Computed values

Calculations on Ti2NiIr [Fm-3m] with r2SCAN meta-GGA yield an imaginary part of the interband dielectric function at 3 eV of 26 and an imaginary part of the interband dielectric function at 5 eV of 18.

With r2SCAN meta-GGA, we obtain for LaAgAl2 [Cmcm] an imaginary part of the interband dielectric function at 0.5 eV of 49, an imaginary part of the interband dielectric function at 0.75 eV of 24, an imaginary part of the interband dielectric function at 1 eV of 21, an imaginary part of the interband dielectric function at 1.25 eV of 21, an imaginary part of the interband dielectric function at 1.5 eV of 18 and an imaginary part of the interband dielectric function at 2 eV of 16.

With r2SCAN meta-GGA, we obtain for monoclinic Ca2Ag3Sn2 [C2/m] an imaginary part of the interband dielectric function at 3 eV of 10 and an imaginary part of the interband dielectric function at 5 eV of 5.1.

With r2SCAN meta-GGA, we obtain for monoclinic Sr2Ga3Si2 [C2/m] an imaginary part of the interband dielectric function at 0.5 eV of 31, an imaginary part of the interband dielectric function at 0.75 eV of 20, an imaginary part of the interband dielectric function at 1 eV of 20, an imaginary part of the interband dielectric function at 1.25 eV of 16, an imaginary part of the interband dielectric function at 1.5 eV of 18 and an imaginary part of the interband dielectric function at 2 eV of 18.

With r²SCAN+rVV10, we obtain for tetragonal La5AlTe4 [I4/m] an imaginary part of the interband dielectric function at 0.5 eV of 23, an imaginary part of the interband dielectric function at 0.75 eV of 15, an imaginary part of the interband dielectric function at 1 eV of 17, an imaginary part of the interband dielectric function at 1.25 eV of 11, an imaginary part of the interband dielectric function at 1.5 eV of 9.0 and an imaginary part of the interband dielectric function at 2 eV of 7.4.

With r2SCAN meta-GGA, we obtain for monoclinic Ba2CaSn2 [C2/m] an imaginary part of the interband dielectric function at 0.5 eV of 6.4, an imaginary part of the interband dielectric function at 0.75 eV of 9.9, an imaginary part of the interband dielectric function at 1 eV of 9.3, an imaginary part of the interband dielectric function at 1.25 eV of 8.3, an imaginary part of the interband dielectric function at 1.5 eV of 10 and an imaginary part of the interband dielectric function at 2 eV of 18.